1. Nb4InC2Se in P-6m2, hexagonal: r²SCAN electric field gradient (EFG) V_zz at selenium nuclei 9.42 ×10²¹ V/m², EFG asymmetry parameter η at the Se site 0.00
2. K2AgIrCl6 in R-3: r2SCAN+rVV10 electric field gradient (EFG) V_zz at potassium nuclei 0.82 ×10²¹ V/m², EFG asymmetry parameter η at the K site 0.00, magnitude of the K quadrupole coupling constant 1.20 MHz, highest pure quadrupole resonance frequency of potassium 0.598 MHz, electric field gradient (EFG) V_zz at silver nuclei 1.00 ×10²¹ V/m², EFG asymmetry parameter η at the Ag site 0.00
3. ScCo6Al5 in Cmmm, orthorhombic: r²SCAN electric field gradient (EFG) V_zz at scandium nuclei 0.33 ×10²¹ V/m², EFG asymmetry parameter η at the Sc site 0.42, magnitude of the Sc quadrupole coupling constant 1.77 MHz, highest pure quadrupole resonance frequency of scandium 0.373 MHz
4. FrNa2BS3 in Pmmn, orthorhombic: r2SCAN+rVV10 electric field gradient (EFG) V_zz at boron nuclei 2.38 ×10²¹ V/m², EFG asymmetry parameter η at the B site 0.08, magnitude of the B quadrupole coupling constant 2.33 MHz, highest pure quadrupole resonance frequency of boron 1.17 MHz
5. SrBi2Mo4O16 in C2/c, monoclinic: r²SCAN electric field gradient (EFG) V_zz at strontium nuclei -7.52 ×10²¹ V/m², EFG asymmetry parameter η at the Sr site 0.37, magnitude of the Sr quadrupole coupling constant 55.5 MHz, highest pure quadrupole resonance frequency of strontium 9.14 MHz, electric field gradient (EFG) V_zz at bismuth nuclei -8.77 ×10²¹ V/m², EFG asymmetry parameter η at the Bi site 0.49
6. Cs2Sc2Sb2O7 in P-3m1, trigonal: r²SCAN electric field gradient (EFG) V_zz at cesium nuclei 2.79 ×10²¹ V/m², EFG asymmetry parameter η at the Cs site 0.00, magnitude of the Cs quadrupole coupling constant 0.232 MHz, highest pure quadrupole resonance frequency of cesium 0.050 MHz, electric field gradient (EFG) V_zz at scandium nuclei 0.064 ×10²¹ V/m², EFG asymmetry parameter η at the Sc site 0.00
7. Y2MnO4(AsO4) in I-4m2, tetragonal: r2SCAN+U electric field gradient (EFG) V_zz at manganese nuclei -4.33 ×10²¹ V/m², EFG asymmetry parameter η at the Mn site 0.00, magnitude of the Mn quadrupole coupling constant 34.5 MHz, highest pure quadrupole resonance frequency of manganese 10.4 MHz, electric field gradient (EFG) V_zz at arsenic nuclei -3.56 ×10²¹ V/m², EFG asymmetry parameter η at the As site 0.00
8. ordered Ga0.2Al0.8 in R-3m, rhombohedral: r²SCAN electric field gradient (EFG) V_zz at gallium nuclei -3.12 ×10²¹ V/m², EFG asymmetry parameter η at the Ga site 0.00, magnitude of the Ga quadrupole coupling constant 12.9 MHz, highest pure quadrupole resonance frequency of gallium 6.45 MHz
9. YCoF6 in C2, monoclinic: r2SCAN+U electric field gradient (EFG) V_zz at yttrium nuclei -4.05 ×10²¹ V/m², EFG asymmetry parameter η at the Y site 0.12, electric field gradient (EFG) V_zz at cobalt nuclei 23.1 ×10²¹ V/m², EFG asymmetry parameter η at the Co site 0.07, magnitude of the Co quadrupole coupling constant 235 MHz, highest pure quadrupole resonance frequency of cobalt 50.3 MHz
10. MgRuCuZn in Pmmm, orthorhombic: r²SCAN electric field gradient (EFG) V_zz at magnesium nuclei 1.93 ×10²¹ V/m², EFG asymmetry parameter η at the Mg site 0.07, magnitude of the Mg quadrupole coupling constant 9.29 MHz, highest pure quadrupole resonance frequency of magnesium 2.78 MHz, electric field gradient (EFG) V_zz at ruthenium nuclei 1.53 ×10²¹ V/m², EFG asymmetry parameter η at the Ru site 0.85
11. Tl2Cu2SnS4 in Ibam, orthorhombic: r²SCAN electric field gradient (EFG) V_zz at thallium nuclei 7.56 ×10²¹ V/m², EFG asymmetry parameter η at the Tl site 0.47, electric field gradient (EFG) V_zz at copper nuclei -3.49 ×10²¹ V/m², EFG asymmetry parameter η at the Cu site 0.94, magnitude of the Cu quadrupole coupling constant 18.5 MHz, highest pure quadrupole resonance frequency of copper 10.5 MHz
12. BaSeF in C2/m, monoclinic: r2SCAN+rVV10 electric field gradient (EFG) V_zz at barium nuclei 6.57 ×10²¹ V/m², EFG asymmetry parameter η at the Ba site 0.63, magnitude of the Ba quadrupole coupling constant 37.5 MHz, highest pure quadrupole resonance frequency of barium 19.9 MHz, electric field gradient (EFG) V_zz at selenium nuclei 61.0 ×10²¹ V/m², EFG asymmetry parameter η at the Se site 0.10
13. Ti2MoSi in P4/mmm, tetragonal: r²SCAN electric field gradient (EFG) V_zz at titanium nuclei -5.36 ×10²¹ V/m², EFG asymmetry parameter η at the Ti site 0.18, magnitude of the Ti quadrupole coupling constant 32.0 MHz, highest pure quadrupole resonance frequency of titanium 6.84 MHz, electric field gradient (EFG) V_zz at molybdenum nuclei -4.89 ×10²¹ V/m², EFG asymmetry parameter η at the Mo site 0.00
14. Na3CmV2O8 in P2_1/c, monoclinic: r²SCAN electric field gradient (EFG) V_zz at vanadium nuclei -0.81 ×10²¹ V/m², EFG asymmetry parameter η at the V site 0.79, magnitude of the V quadrupole coupling constant 1.02 MHz, highest pure quadrupole resonance frequency of vanadium 0.205 MHz
15. LiB15 in Imma, orthorhombic: r²SCAN electric field gradient (EFG) V_zz at lithium nuclei 0.09 ×10²¹ V/m², EFG asymmetry parameter η at the Li site 0.25, magnitude of the Li quadrupole coupling constant 0.084 MHz, highest pure quadrupole resonance frequency of lithium 0.042 MHz
16. KCo2Se2 in I4/mmm: r²SCAN electric field gradient (EFG) V_zz at potassium nuclei -1.04 ×10²¹ V/m², EFG asymmetry parameter η at the K site 0.90, magnitude of the K quadrupole coupling constant 1.51 MHz, highest pure quadrupole resonance frequency of potassium 0.852 MHz, electric field gradient (EFG) V_zz at cobalt nuclei 8.95 ×10²¹ V/m², EFG asymmetry parameter η at the Co site 0.41